DFT results

Task: estimate the the study of doping limits (r2SCAN+rVV10, against HSE06's band edges) result for HgGa4As4Se (R3m).
Answer: E_C − E_F at the n-type doping limit 0.05 eV, p-type pinning level E_pin − E_VBM 0.54 eV and larger of the n-type and p-type doping limits 0.54 eV